Computed values

Mg5MoRh6 (Immm) by r2SCAN => real permittivity ε′ at 633 nm 1.9, imaginary part of the relative permittivity at 633 nm 28
Cs2Lu2Sb2S (I4/mmm) by r2SCAN+rVV10 => real permittivity ε′ at 633 nm 8.0, imaginary part of the relative permittivity at 633 nm 6.3